Rb2N2Se (C2/c) was studied in r²SCAN+rVV10, where its unit cell volume (Z = 4) equals 527.2 Å³.
Within PBEsol, IrTiSr2O6 (I4/m) is found to have a unit cell volume (Z = 2) of 239.4 Å³.
Within r2SCAN, CuS (R-3m) is found to have a unit cell volume (hexagonal axes, 12 atoms) of 209.5 Å³.
Within r²SCAN+D3(BJ), Pt3Te5Se (R3) is found to have a unit cell volume (hexagonal axes) of 652.1 Å³ and a number of atoms in the cell of 27.